Simulation summary

Task: estimate the G0W0 from r2SCAN result for cubic BeSO₄ (P4̄3n, cubic).
Answer: calculated minimum direct gap minus fundamental gap from G0W0, excluding exciton binding 0.00 eV

Q: What does G0W0 from r2SCAN give for ν-DyBO₃ (remark: 4f levels left out)?
A: The calculated minimum direct gap minus fundamental gap from G0W0, excluding exciton binding is 0.00 eV.

Q: What does G0W0 from r2SCAN give for rhombohedral LiPF₆ (R3̄, rhombohedral)?
A: The calculated minimum direct gap minus fundamental gap from G0W0, excluding exciton binding is 0.00 eV.

Q: What does G0W0 from r2SCAN give for orthorhombic NaMgH₃ (Pnma, orthorhombic)?
A: The calculated minimum direct gap minus fundamental gap from G0W0, excluding exciton binding is 0.00 eV.

Q: What does G0W0 from r2SCAN give for BiCl3 (P63/m)?
A: The calculated minimum direct gap minus fundamental gap from G0W0, excluding exciton binding is 0.30 eV.

Q: What does G0W0 from r2SCAN give for SrHf(BO3)2 (R-3)?
A: The calculated minimum direct gap minus fundamental gap from G0W0, excluding exciton binding is 0.11 eV.

Task: estimate the G0W0 from r2SCAN result for orthorhombic YTh₂SiN₅ (Pna2₁, orthorhombic).
Answer: calculated minimum direct gap minus fundamental gap from G0W0, excluding exciton binding 0.02 eV